orthorhombic Ta$_{5}$Al$_{2}$Sn (space group Fmmm), 119Sn Mössbauer spectrum | r²SCAN | isomer shift at Sn nuclei (CaSnO$_{3}$ or SnO$_{2}$ standard): 1.47 mm/s | QS(Sn): -0.82 mm/s | principal component of the electric field gradient at the tin site: 9.62 ×10²¹ V/m² | asymmetry parameter of the electric field gradient at Sn: 0.41
SnGeSe3 (space group P21/c), 119Sn Mössbauer spectrum | r²SCAN+rVV10 | isomer shift at Sn nuclei (CaSnO$_{3}$ or SnO$_{2}$ standard): 3.58 mm/s | QS(Sn): 0.88 mm/s | principal component of the electric field gradient at the tin site: -10.5 ×10²¹ V/m² | asymmetry parameter of the electric field gradient at Sn: 0.26
tetragonal Ca$_{2}$Au$_{4}$Zn$_{3}$Sn (space group P$\bar{4}$m2), 119Sn Mössbauer spectrum | r²SCAN | isomer shift at Sn nuclei (CaSnO$_{3}$ or SnO$_{2}$ standard): 1.85 mm/s | QS(Sn): 0.55 mm/s | principal component of the electric field gradient at the tin site: -6.59 ×10²¹ V/m² | asymmetry parameter of the electric field gradient at Sn: 0.00
LaGaSn (space group P3m1), 119Sn Mössbauer spectrum | r²SCAN | isomer shift at Sn nuclei (CaSnO$_{3}$ or SnO$_{2}$ standard): 1.84 mm/s | QS(Sn): 0.53 mm/s | principal component of the electric field gradient at the tin site: -6.38 ×10²¹ V/m² | asymmetry parameter of the electric field gradient at Sn: 0.00
orthorhombic Pt$_{2}$TiSn (space group Cmcm), 119Sn Mössbauer spectrum | r²SCAN | isomer shift at Sn nuclei (CaSnO$_{3}$ or SnO$_{2}$ standard): 1.77 mm/s | QS(Sn): -1.09 mm/s | principal component of the electric field gradient at the tin site: 11.6 ×10²¹ V/m² | asymmetry parameter of the electric field gradient at Sn: 0.91
hexagonal Cu$_{2}$TiSn (space group P6$_{3}$/mmc), 119Sn Mössbauer spectrum | r²SCAN | isomer shift at Sn nuclei (CaSnO$_{3}$ or SnO$_{2}$ standard): 1.43 mm/s | QS(Sn): -0.38 mm/s | principal component of the electric field gradient at the tin site: 4.61 ×10²¹ V/m² | asymmetry parameter of the electric field gradient at Sn: 0.00
monoclinic Pa$_{2}$SnS$_{6}$ (space group C2/c), 119Sn Mössbauer spectrum | r²SCAN+rVV10 | isomer shift at Sn nuclei (CaSnO$_{3}$ or SnO$_{2}$ standard): 3.86 mm/s | QS(Sn): -0.36 mm/s | principal component of the electric field gradient at the tin site: 4.31 ×10²¹ V/m² | asymmetry parameter of the electric field gradient at Sn: 0.02
rhombohedral Mg$_{2}$Rh$_{3}$Sn$_{2}$ (space group R$\bar{3}$m), 119Sn Mössbauer spectrum | r²SCAN | isomer shift at Sn nuclei (CaSnO$_{3}$ or SnO$_{2}$ standard): 1.51 mm/s | QS(Sn): -1.19 mm/s | principal component of the electric field gradient at the tin site: 14.4 ×10²¹ V/m² | asymmetry parameter of the electric field gradient at Sn: 0.00
rhombohedral Na$_{2}$LiSnBr$_{6}$ (space group R3), 119Sn Mössbauer spectrum | r²SCAN+rVV10 | isomer shift at Sn nuclei (CaSnO$_{3}$ or SnO$_{2}$ standard): 2.84 mm/s | QS(Sn): -0.01 mm/s | principal component of the electric field gradient at the tin site: 0.154 ×10²¹ V/m² | asymmetry parameter of the electric field gradient at Sn: 0.00
orthorhombic Au$_{3}$InSn (space group Pmmn), 119Sn Mössbauer spectrum | r²SCAN | isomer shift at Sn nuclei (CaSnO$_{3}$ or SnO$_{2}$ standard): 2.38 mm/s | QS(Sn): 0.72 mm/s | principal component of the electric field gradient at the tin site: -8.38 ×10²¹ V/m² | asymmetry parameter of the electric field gradient at Sn: 0.44
orthorhombic ZrSnSb (space group Fddd), 119Sn Mössbauer spectrum | r²SCAN | isomer shift at Sn nuclei (CaSnO$_{3}$ or SnO$_{2}$ standard): 2.30 mm/s | QS(Sn): 3.04 mm/s | principal component of the electric field gradient at the tin site: -35.5 ×10²¹ V/m² | asymmetry parameter of the electric field gradient at Sn: 0.44
tetragonal Fe$_{4}$Ni$_{15}$Sn (space group P4/mmm), 119Sn Mössbauer spectrum | r²SCAN | isomer shift at Sn nuclei (CaSnO$_{3}$ or SnO$_{2}$ standard): 1.39 mm/s | QS(Sn): -0.24 mm/s | principal component of the electric field gradient at the tin site: 2.89 ×10²¹ V/m² | asymmetry parameter of the electric field gradient at Sn: 0.00
hexagonal MgCuSn (space group P$\bar{6}$2m), 119Sn Mössbauer spectrum | r²SCAN | isomer shift at Sn nuclei (CaSnO$_{3}$ or SnO$_{2}$ standard): 2.01 mm/s | QS(Sn): 1.14 mm/s | principal component of the electric field gradient at the tin site: -12.2 ×10²¹ V/m² | asymmetry parameter of the electric field gradient at Sn: 0.92
tetragonal CaRuSn (space group P4/nmm), 119Sn Mössbauer spectrum | r²SCAN | isomer shift at Sn nuclei (CaSnO$_{3}$ or SnO$_{2}$ standard): 1.69 mm/s | QS(Sn): -0.09 mm/s | principal component of the electric field gradient at the tin site: 1.12 ×10²¹ V/m² | asymmetry parameter of the electric field gradient at Sn: 0.00
monoclinic SnV(PO$_{4}$)$_{2}$ (space group P2$_{1}$/m), 119Sn Mössbauer spectrum | r²SCAN | isomer shift at Sn nuclei (CaSnO$_{3}$ or SnO$_{2}$ standard): 0.11 mm/s | QS(Sn): 0.68 mm/s | principal component of the electric field gradient at the tin site: -7.27 ×10²¹ V/m² | asymmetry parameter of the electric field gradient at Sn: 0.92
monoclinic Ni$_{2}$Pt$_{6}$Sn (space group C2/m), 119Sn Mössbauer spectrum | r²SCAN | isomer shift at Sn nuclei (CaSnO$_{3}$ or SnO$_{2}$ standard): 1.15 mm/s | QS(Sn): 0.64 mm/s | principal component of the electric field gradient at the tin site: -7.69 ×10²¹ V/m² | asymmetry parameter of the electric field gradient at Sn: 0.11